DFT results

Formula & Space group & Case & Theory & Remark & Result \\
\hline
TiSnS$_{3}$ (titanium tin sulfide) & Pnma, No. 62 & holes & HSE06 + spin-orbit coupling & - & Seebeck coefficient at room temperature and a carrier concentration of 1e+18 cm⁻³ 473 uV/K; Seebeck coefficient at room temperature and a carrier concentration of 1e+19 cm⁻³ 278 uV/K; Seebeck coefficient at room temperature and a carrier concentration of 1e+20 cm⁻³ 107 uV/K; Seebeck coefficient at room temperature and a carrier concentration of 1e+21 cm⁻³ 21 uV/K \\
CuAuAl$_{2}$Te$_{4}$ (copper gold aluminum telluride) & I$\bar{4}$, No. 82 & - & r²SCAN+rVV10 & without LO-TO splitting & highest-frequency Γ mode without LO–TO splitting 325 1/cm \\
EuSi$_{6}$ (europium silicide) & Cmcm, No. 63 & - & r²SCAN & - & net magnetization 0.63 T; spin polarization at E$_{F}$ 26 % \\
BaScGeF & P4/nmm, No. 129 & under biaxial strain of +1% in the (110) plane & r²SCAN & without LO-TO splitting & highest-frequency Γ mode without LO–TO splitting 255 1/cm \\
YNiSn$_{4}$ intermetallic & Cmmm, No. 65 & - & r²SCAN & - & minimum Ni–Sn interatomic distance 2.64 angstrom; closest Sn–Sn contact distance 2.95 angstrom; minimum Y–Sn interatomic distance 3.19 angstrom \\
AgPdCl6 & C2/c & - & r²SCAN+rVV10 & - & electric field gradient (EFG) V$_{zz}$ at silver nuclei -12.7 ×10²¹ V/m²; η$_{Q}$(Ag) 0.14 \\
Pca2$_{1}$ hafnium oxide (100) on P2/c indium niobate (010) & - & - & r²SCAN+rVV10 with HSE06 band edges & - & E$_{v}$(HfO$_{2}$) - E$_{v}$(InNbO$_{4}$) 0.05 eV; E$_{c}$(HfO$_{2}$) - E$_{c}$(InNbO$_{4}$) 1.22 eV \\
amorphous B-N-H-C (41 at.% N, 8 at.% H and 7 at.% C, balance B, 2.928 g/cc) & - & - & r²SCAN+rVV10 & a learned potential made the glass; the glass is under strong stress & harmonic heat capacity at 500 K 1.36 J/(g K); harmonic heat capacity at 600 K 1.53 J/(g K) \\
Rb$_{3}$Ca(AsO$_{4}$)$_{2}$ & C2/m, No. 12 & - & r²SCAN & - & distance to the convex hull 38 meV/atom; atomisation energy per atom 4.28 eV per atom; calculated density 4.00 g/cc \\
FrFeVF$_{6}$ (francium iron vanadium fluoride) & Imma, No. 74 & - & r²SCAN+U & - & distance to the convex hull 0.0 meV/atom; calculated density 5.01 g/cc; formation energy per atom including spin-orbit coupling -3.002 eV per atom \\
NaAg$_{2}$AcCl$_{6}$ (sodium silver actinium chloride) & R3, No. 146 & - & r²SCAN+rVV10 & - & electron mass m* in the basal (ab) plane 0.43 m₀; electron effective mass along c 0.41 m₀ \\
Ga8As3Sb5 & Amm2 & - & LDA & - & computed highest occupied to lowest unoccupied eigenvalue gap 0.040 eV \\
CoAs on Si(001) & - & - & r²SCAN & - & interfacial energy per unit area (γ$_{int}$) 0.98 J/m² \\
titanium nitride (001)–zirconium disilicide (001) interface & - & - & r²SCAN+rVV10 & - & work of separation 1.75 J/m²; work of adhesion (lesser of the work of separation and twice the metal surface energy) 1.75 J/m²; wetting angle θ 91 deg; separation between the metal and substrate slabs 1.88 angstrom \\
EuPdCuP$_{2}$ (europium palladium copper phosphide) & I$\bar{4}$m2, No. 119 & - & r²SCAN & - & formation energy from the elements -0.9 eV per atom \\
Zn3In2Se6 & R3 & - & r²SCAN+rVV10 & - & vibrational Helmholtz free energy at 50 K 26 meV/atom; vibrational Helmholtz free energy at 100 K 20 meV/atom; vibrational Helmholtz free energy at 200 K -3 meV/atom; vibrational Helmholtz free energy at 298 K -37 meV/atom; vibrational Helmholtz free energy at 600 K -186 meV/atom; vibrational Helmholtz free energy at 1000 K -444 meV/atom \\
P42/mnm RuO2(110) on Pa-3 RuTe2(100) & - & - & r²SCAN+rVV10 & this method failed a lab check: work of separation & work of separation 1.52 J/m² \\
Tl$_{2}$AcSbS$_{4}$ & Imma, No. 74 & - & r²SCAN+rVV10 & - & Tl 6s electron count per atom (filled states) 1.9; band center ε_6s − E$_{VBM}$ of occupied Tl states -4.38 eV; Tl 6p electron count per atom (filled states) 0.9; Ac 6d electron count per atom (filled states) 1.8; Ac 5f electron count per atom (filled states) 0.5; band center ε_5f − E$_{VBM}$ of occupied Ac states -2.97 eV \\
P4/mmm titanium aluminide (101) grown on F$\bar{4}$3m boron arsenide (110) & - & - & r²SCAN+rVV10 & this method failed a lab check: work of separation & work of separation 2.68 J/m² \\
Nb₂AuN & Cmcm, No. 63 & - & r²SCAN & - & reflectance dip wavelength 430 nm; reflectivity at the dip wavelength 52 % \\
MnTiVS$_{4}$ (manganese titanium vanadium sulfide) & Cm, No. 8 & - & HSE & - & electronic density of states near the Fermi level (within about 0.2 eV) 0.116 states/eV per atom; spin polarization near E$_{F}$ 28.93 %; max. atomic spin moment m$_{s}$ 1.998 Bohr magnetons \\
NbB on AlN(000-1) & - & - & r²SCAN with HSE06 band edges & this method failed its lab check & n-type Schottky barrier 2.07 eV; p-type Schottky barrier 3.54 eV \\
MgAgZn$_{2}$ intermetallic & Pmmn, No. 59 & - & r²SCAN & - & stiffness coefficient c$_{11}$ 153 GPa; stiffness coefficient c$_{12}$ 52.4 GPa; stiffness coefficient c$_{13}$ 61.4 GPa; stiffness coefficient c$_{22}$ 132 GPa; stiffness coefficient c$_{23}$ 54.8 GPa; stiffness coefficient c$_{33}$ 94.7 GPa \\
Sc2IrPdAl4 & Amm2 & - & r²SCAN & - & plasma frequency 4.01 eV; rms band velocity at the Fermi level 4.39 ×10⁵ m/s; ρλ 14.5 ×10⁻¹⁶ Ω m²; lowest plasma frequency ω$_{p}$ 3.36 eV; maximum Drude plasma frequency 4.62 eV; product of resistivity and electron mean free path along the most favourable axis 11.8 ×10⁻¹⁶ Ω m² \\